Computed values

r2SCAN+rVV10 predicts that cubic caesium lithium molybdate has a unit cell volume of 585.8 Å³ and a number of formula units Z of 4.
r2SCAN predicts that fluorite-type nickel disilicide has a cell volume (12 atoms) of 156.1 Å³.
r2SCAN predicts that TiCrAl6 (P4/mmm) has a conventional cell volume (8 atoms) of 121.0 Å³.
r2SCAN predicts that orthorhombic Ir2O8RuV (Immm, No. 71) has a cell volume of 249.8 Å³ and a number of atoms in the cell of 24.
r2SCAN+U gives Fe4(SeO3)3(SeO4)3 (P-1) a cell volume (Z = 2) of 1024 Å³.
EAM (force field) gives PtNiCu2 (I4/mmm) a cell volume of 93.71 Å³ and a number of formula units Z of 2.
r2SCAN+rVV10 predicts that ZnS2O6Cl2 (P-3) has a cell volume V (11 atoms) of 197.4 Å³.
r2SCAN predicts that monoclinic BaGa4O7 (C2/c, No. 15) has a volume of the conventional unit cell of 720.0 Å³ and a number of atoms in the cell of 48.
PBE gives diamond-cubic Ge (Fd-3m) a unit cell volume (8 atoms) of 193.5 Å³.
PET-OMat-S (machine-learned potential) gives rhombohedral divanadium trioxide (V2O3) (R-3, No. 148) (remark: doubtful: it relaxed to a cell whose proportions differ from the given one's by over 8%) a unit cell volume (hexagonal axes, 30 atoms) of 341.0 Å³ and a volume per atom of 11.37 Å³.
MACE-MPA-0 (machine-learned potential) gives monoclinic C2K12SeTe (P2/m, No. 10) a conventional cell volume of 775.3 Å³ and a number of formula units Z of 1.
HSE12s gives cubic FeInRuV (F-43m, No. 216) a cell volume V (Z = 4) of 222.8 Å³.
r2SCAN+D4 gives K4Br3Cl (Im-3m) a volume of the conventional unit cell of 478.3 Å³, a number of formula units Z of 2 and a volume per atom of 29.90 Å³.
PBEsol gives MnP-type palladium monogermanide (Pnma, No. 62) a unit-cell volume of 130.2 Å³ and a number of formula units Z of 4.
optB86b-vdW predicts that Ca3PbS4 (Pmmm) has a conventional cell volume (8 atoms) of 189.7 Å³.
PBEsol predicts that orthorhombic Hf2Ni4Si4Zr (Immm, No. 71) has a conventional cell volume (22 atoms) of 302.9 Å³ and a volume per atom of 13.77 Å³.